Ni7SiAs2 (space group I4/mmm) / PBEsol+DMFT / electronic specific-heat coefficient γ 12.96 mJ/(mol K²)
NbPd2Pt (space group I4/mmm) / PBEsol+DMFT / electronic specific-heat coefficient γ 5.408 mJ/(mol K²)